Computed values

compound, space group, theory, result
YMgGe, P-62m, "r²SCAN, with independent particles", film's extinction coefficient k at 365 nm 2.97; film's refractive index n at 365 nm 2.66
hexagonal Hf-Pd-Zn compound HfPdZn, P-62m, r2SCAN, states at the Fermi level per eV per atom of its element (Hf 5d) 0.92; states at the Fermi level per eV per atom of its element (Pd 4d) 0.15; states at the Fermi level per eV per atom of its element (Zn 3d) 0.010